Simulation summary

With r2SCAN+rVV10, we obtain for NbSe3 in P21/m a bulk modulus of 54 GPa.
Calculations on CuCd2InSe4 in I-42m with PBEsol yield a bulk modulus of 57 GPa.
With r2SCAN+rVV10, we obtain for GdO in P-3m1, No. 164 a bulk modulus of 98 GPa.
With r2SCAN, we obtain for AgPS$_{2}$ in R-3, No. 148 a bulk modulus of 34 GPa.